Simulation summary

Crystal & Space group & Case & Functional & Lattice contribution to the thermal conductivity along a within one grain of size 100 nm [W m-1 K-1] & b-axis lattice thermal conductivity of a single 100 nm grain [W m-1 K-1] & Lattice thermal conductivity along the c axis within a single 100 nm grain [W m-1 K-1] \\
\hline
Rh2(SeO3)3 & P63/m & at 600 K & DFT (r2SCAN) & 1.4 & 1.4 & 4.0 \\
ferrobustamite (Ca$_{5}$FeSi$_{6}$O$_{18}$) & - & at 300 K & r2SCAN+U & 3.5 & 2.2 & 2.4 \\
K$_{2}$CaThSe$_{4}$ & P2/m, No. 10 & at 600 K & r2SCAN+rVV10 & 1.0 & 1.6 & 0.76 \\
xenotime holmium phosphate & - & at 600 K & DFT (r2SCAN) & 4.9 & 4.9 & 6.1 \\